With DFT-PBEsol, we obtain for zinc-blende AlAs [F-43m] (+3% uniaxial strain along [001]) a speed of sound (longitudinal, polycrystalline) of 5.757 km s⁻¹, a v$_{t}$ (polycrystal) of 3.272 km s⁻¹ and a Debye temperature Θ$_{D}$ from the average sound velocity of 380.0 K. Experiment gives unstrained AlAs (F-43m) a longitudinal speed of sound of 5.7 km/s (approximate, derived from GaAs/AlAs superlattice line frequencies with elastic model, along growth axis, Raman folded acoustic phonons). Experiment gives unstrained AlAs (sphalerite, F-43m) a Debye temperature of 417 K. Calculations on antifluorite Na2S [Fm-3m] (+3% biaxial strain in the (110) plane) with DFT-PBEsol yield a speed of sound (longitudinal, polycrystalline) of 5.126 km s⁻¹, a v$_{t}$ (polycrystal) of 3.083 km s⁻¹ and a Debye temperature Θ$_{D}$ from the average sound velocity of 353.0 K.